Computed values

GaCu3Ba4 (Pmm2) | r²SCAN | unscreened Drude plasma frequency ħω_p 2.58 eV | smallest principal value of unscreened ħω_p 1.81 eV | lowest plasmon excitation energy 8.30 eV | negative of the ratio of the real to the imaginary part of the permittivity at 633 nm 0.30 | solar absorptance αs (opaque) 46 % | T_vis of a 10 nm film 38 %
Al2AgLa2 (C2/m) | r²SCAN | unscreened Drude plasma frequency ħω_p 2.41 eV | smallest principal value of unscreened ħω_p 2.26 eV | lowest plasmon excitation energy 11.80 eV | negative of the ratio of the real to the imaginary part of the permittivity at 633 nm 0.19 | solar absorptance αs (opaque) 41 % | T_vis of a 10 nm film 25 %
Pd6La2B (P-3m1) | r²SCAN | unscreened Drude plasma frequency ħω_p 3.34 eV | smallest principal value of unscreened ħω_p 3.08 eV | lowest plasmon excitation energy 9.83 eV | solar absorptance αs (opaque) 51 % | T_vis of a 10 nm film 23 % | width of the energy range where the principal components of Re ε differ in sign 0.00 eV
Ni8ZrLaB2 (P6/mmm) | r²SCAN | unscreened Drude plasma frequency ħω_p 3.34 eV | smallest principal value of unscreened ħω_p 2.64 eV | lowest plasmon excitation energy 9.23 eV | negative of the ratio of the real to the imaginary part of the permittivity at 633 nm 0.23 | solar absorptance αs (opaque) 36 % | T_vis of a 10 nm film 19 %
PdIrZrMg (F-43m) | r²SCAN | unscreened Drude plasma frequency ħω_p 5.56 eV | lowest plasmon excitation energy 12.74 eV | negative of the ratio of the real to the imaginary part of the permittivity at 633 nm 0.27 | solar absorptance αs (opaque) 40 % | T_vis of a 10 nm film 41 % | mean interband ε″ (800–2500 nm) 36